Calculated properties

formula & symmetry & system & theory & remark & result & measured \\
\hline
cubic perovskite rubidium magnesium fluoride & - & at 300 K & r²SCAN & - & upper cut-off frequency enclosing 50% of the integrated spectral thermal conductivity κ(ω) 95 cm⁻¹; upper cut-off frequency enclosing 90% of the integrated spectral thermal conductivity κ(ω) 289 cm⁻¹ & - \\
orthorhombic yttrium dititanate & #36 & - & r²SCAN & signs depend on the cell's orientation & Pockels tensor component r33 (electronic part) -1.27 pm/V; Pockels tensor component r51 (electronic part) -1.24 pm/V; Pockels tensor component r13 (electronic part) -1.19 pm/V; Pockels tensor component r42 (electronic part) 0.30 pm/V; Pockels tensor component r23 (electronic part) 0.30 pm/V & - \\
triclinic C14H32I4P2Se2 & #2 & - & r2SCAN+rVV10 & - & convex hull distance ΔE_hull 30 meV atom⁻¹; cohesive energy 3.91 eV/atom; density 2.44 g/cm3; formation energy with SOC -0.190 eV/atom & - \\
tetragonal SrCr2PaO8 & #119 & - & HSE06 & - & computed smallest direct gap 2.11 eV; computed band gap with SOC 2.04 eV & - \\
tetragonal ZnInGaSe4 & #82 & (100) surface, terminated by 2 Se over ZnInGa, from the bulk band edges & r2SCAN+rVV10 & - & surface electron affinity 4.87 eV & - \\
minium (lead(II,IV) oxide) & - & - & PBEsol & - & E_form -1.05 eV/atom & formation enthalpy -171.7 kcal/mol (red lead, 298 K) \\
rhombohedral Bi2CdHfO6 & #146 & - & r²SCAN & - & energy separation between the two highest valence bands 0.04 eV & - \\
hexagonal Mo3VS8 & #187 & +1.5% biaxial strain in the (0001) plane & MS-B86bl & - & near-Fermi-level density of states (DOS, window half-width ≈ 0.4 eV) 0.111 states/eV per atom; near-EF spin polarization -43.59 %; maximum local spin moment 0.988 μ_B & - \\